We ran PET-OMat-S (machine-learned potential) on HfTaSiGe (No. 11) and found that its unit cell volume (8 atoms) is 135.6 Å³ and its volume per atom is 16.95 Å³. When CrGa (R-3m) is calculated with DFT-PBEsol, the unit cell volume (hexagonal axes, 78 atoms) is 1046 Å³.